Simulation summary

When Dy3Ni3Cu (Cmcm) is calculated with r²SCAN, the volume of the conventional unit cell (28 atoms) is 505.7 Å³. We ran DFT-LDA on HgSe (Cmc21) and found that its volume of the conventional unit cell (Z = 4) is 225.2 Å³ and its volume per atom is 28.15 Å³.